AgAl₃ (space group C2/m, No. 12) by GGA-PBEsol -> conventional cell volume 260.1 Å³, number of atoms in the cell 16, volume per atom 16.25 Å³
La₃AgSnS₇ (space group P6₃, No. 173) by HSE06+D3 -> volume of the conventional unit cell (24 atoms) 541.0 Å³
LuBi2O4Cl (space group P4/mmm) by r²SCAN -> volume of the conventional unit cell 131.5 Å³, number of formula units Z 1
TlInS2 (space group R3m) by PET-OMAD-S (machine-learned potential) -> unit cell volume (hexagonal axes) 281.2 Å³, number of atoms in the cell 12
TiSi₅N₈ (space group I4̄, No. 82) by PET-OMat-S+D3(BJ) (machine-learned potential) -> volume of the unit cell (28 atoms) 282.3 Å³
NbPt2S2Te4 (space group P3m1) by PBE+D3(BJ) -> unit cell volume 202.6 Å³, number of atoms in the cell 9
Ca₂AsVO₆ (space group I4/m, No. 87) by GGA-PBE -> unit cell volume 221.3 Å³, number of atoms in the cell 20
NbP (space group P6₃/mmc, No. 194) by revPBE -> volume of the unit cell (4 atoms) 64.61 Å³, volume per atom 16.15 Å³
CsCl-type PdAl by HISS -> conventional cell volume (Z = 1) 28.26 Å³, volume per atom 14.13 Å³
Ta₅Nb (space group P4/mmm, No. 123) by HSE -> unit-cell volume 108.4 Å³, number of formula units Z 1, volume per atom 18.06 Å³
LiYHfZrO6 (space group I-4) by GGA-PBE -> unit-cell volume (Z = 2) 259.7 Å³
InZr3N5 (space group Cmcm) by r²SCAN -> volume of the unit cell (Z = 4) 446.4 Å³
KLa₂NbO₆ (space group C2/m, No. 12) by HSEsol -> cell volume 612.7 Å³, number of formula units Z 4, volume per atom 15.32 Å³
C₈O₄Se₂ (space group Pnnm, No. 58) by r2SCAN+D4 -> volume of the unit cell 415.8 Å³, number of formula units Z 2
Li₅Lu₃HfPt₁₂Be₅₁ (space group Pmm2, No. 25) by r²SCAN -> cell volume V 722.2 Å³, number of atoms in the cell 72
SnSi₁₁ (space group P3m1, No. 156) by GFN1-xTB (tight binding) -> cell volume V 272.4 Å³, number of formula units Z 1